Simulation summary

r2SCAN+rVV10 predicts that BaLuAgSe2S [Cmcm] has a density-of-states mass of conduction electrons of 0.62 m₀, an effective density of states in the conduction band at 300 K of 1.2e+19 per cm³, a gap to the next-higher conduction band of 0.41 eV, a hole effective mass m$_p$* of 0.64 m₀, a m*$_{DOS}$,h of 0.69 m₀ and a valence band effective density of states N$_v$ at 300 K of 1.4e+19 per cm³.